When Y2TiRh4P3 (P-4m2) is calculated with r2SCAN, the bulk modulus is 171 GPa.

When orthorhombic AlAs$_{2}$K$_{2}$Na (Ibam) is calculated with Boltzmann equation in r²SCAN, the fraction of the phonon thermal conductivity carried by interband tunneling at 300 K (r2SCAN BTE) is 5.88 %, the lattice thermal conductivity anisotropy ratio κ$_{max}$/κ$_{min}$ at 300 K (BTE, r2SCAN) is 2.60, the minimum over directions of the lattice thermal conductivity κ$_{l}$ at 300 K from r2SCAN Boltzmann transport is 1.23 W/mK, the mean relative phonon linewidth at 300 K (BTE, r2SCAN) is 1.68 % and the lattice thermal conductivity (κ$_{xx}$ + κ$_{yy}$ + κ$_{zz}$)/3 at 300 K in r2SCAN is 2.17 W/mK.

We ran PBEsol on trigonal barium disilicide (P$\bar{3}$m1) (+1.6% [11$\bar{2}$0] uniaxial strain) and found that its D(E) averaged from about 0.2 eV below to about 0.2 eV above E$_{F}$ is 0.385 states/eV per atom, its mean magnitude of the group velocity on the Fermi surface is 5.910 10⁵ m/s, its strain energy is 1.691 meV/atom and its σ (uniaxial, tension positive) is 1.202 GPa.

When N on Se's site in MgHg2Se3 (Imm2) (site 2b at 0 0.5 0.27, in the growth that favours it most) is calculated with r²SCAN+rVV10 with HSE06 band edges (remark: further charges may be stable), the defect formation enthalpy with the Fermi energy at midgap is 3.38 eV.

When tetragonal CuFeMn$_{2}$N (P4/mmm) is calculated with r2SCAN, the principal component of the electric field gradient at the manganese site is -5.32 ×10²¹ V/m², the η of the EFG at Mn is 0.41, the size of the Mn NMR quadrupolar coupling C$_{Q}$ is 42.5 MHz, the highest zero-field quadrupole resonance frequency of the Mn nuclei is 12.4 MHz, the principal component of the electric field gradient at the iron site is -3.52 ×10²¹ V/m² and the η of the EFG at Fe is 0.00.

When tetragonal Ni$_{4}$RuTi$_{5}$ (P4/mmm) is calculated with r2SCAN, the stiffness matrix element C$_{11}$ is 256 GPa, the stiffness matrix element C$_{12}$ is 154 GPa, the stiffness matrix element C$_{13}$ is 148 GPa, the stiffness matrix element C$_{33}$ is 235 GPa, the stiffness matrix element C$_{44}$ is 55.4 GPa and the stiffness matrix element C$_{66}$ is 54.5 GPa.

When MoGaSb (I4mm) is calculated with PBEsol, the softest optical mode frequency at q = 0 (negative if unstable) is 168.4 cm-1.

We ran HSE06 + SOC on electrons in monoclinic Ge$_{2}$S$_{4}$Si (P2$_{1}$/c) and found that its (S²σ/τ)_max at T = 300 K is 22 ×10¹⁰ W/(m K² s), its (S²σ/τ)_max at T = 600 K is 44 ×10¹⁰ W/(m K² s) and its (S²σ/τ)_max at T = 900 K is 54 ×10¹⁰ W/(m K² s).

When tetragonal CoIn$_{2}$ (P4/mmm) is calculated with vdW-DF-cx, the D(E) averaged from about 0.4 eV below to about 0.4 eV above E$_{F}$ is 0.685 states/eV per atom.

When monoclinic AlCsP$_{2}$S$_{4}$Se$_{3}$ (C2) is calculated with r2SCAN, the electronic band gap at the r2SCAN level without SOC is 2.35 eV.

We ran r2SCAN on tetragonal AcBeIrN (P4/nmm) and found that its R(450 nm) is 41 %, its R(550 nm) is 55 %, its R(633 nm) is 56 % and its R(650 nm) is 57 %.

We ran r²SCAN+rVV10 with HSE06 band edges on the magnesium vacancy (V$_\text{Mg}$) in cubic Mg$_{3}$Se$_{4}$Zn (P$\bar{4}$3m) (remark: further charges may be stable) and found that its emission FWHM at 300 K for electron capture in charge state -1 is 0.41 eV.

When Cs3Pb2(CO3)3I (C2/m) is calculated with r2SCAN, the bulk modulus is 17 GPa.

We ran r2SCAN on tetragonal GaTaZn$_{2}$ (I4/mmm) and found that its formation energy per atom is -0.02 eV per atom.

We ran r2SCAN on trigonal Ba$_{3}$O$_{9}$PdTe$_{2}$ (P$\bar{3}$m1) and found that its bulk-to-shear modulus ratio is 2.09, its longitudinal acoustic velocity is 5.46 km s⁻¹, its transverse speed of sound is 2.95 km s⁻¹, its mean sound velocity v$_{m}$ is 3.29 km s⁻¹, its T$_{Debye}$ is 399 K and its minimum lattice thermal conductivity is 1.0 W/mK.

When tetragonal CoHf$_{2}$N$_{2}$ (I4/mmm) is calculated with r2SCAN, the formation energy per atom is -1.55 eV per atom.